{"compound": "GaNiZr", "space_group": "P-62m", "method": "r2SCAN", "resistivity × MFP, worst axis [×10⁻¹⁶ Ω m²]": 229}
{"compound": "Rh2VAl", "space_group": "P4/mmm", "method": "r2SCAN", "resistivity × MFP, worst axis [×10⁻¹⁶ Ω m²]": 19.9}
{"compound": "InSc4GeN2", "space_group": "P-6m2", "method": "r2SCAN", "resistivity × MFP, worst axis [×10⁻¹⁶ Ω m²]": 125}
{"compound": "Fe2ScCaSi2C", "space_group": "Cm", "method": "r2SCAN", "resistivity × MFP, worst axis [×10⁻¹⁶ Ω m²]": 72.3, "current spin polarization [%]": -16}
{"compound": "Ni2Ga2Ge", "space_group": "P-3m1", "method": "r2SCAN", "resistivity × MFP, worst axis [×10⁻¹⁶ Ω m²]": 21.8}
{"compound": "Ga2Ba5", "space_group": "Ibam", "method": "r2SCAN", "resistivity × MFP, worst axis [×10⁻¹⁶ Ω m²]": 259, "current spin polarization [%]": 94}
{"compound": "PbFrSb", "space_group": "C2/m", "method": "r2SCAN+rVV10", "resistivity × MFP, worst axis [×10⁻¹⁶ Ω m²]": 362}
{"compound": "ZnMg2Ca2", "space_group": "R-3m", "method": "r2SCAN", "resistivity × MFP, worst axis [×10⁻¹⁶ Ω m²]": 20.2}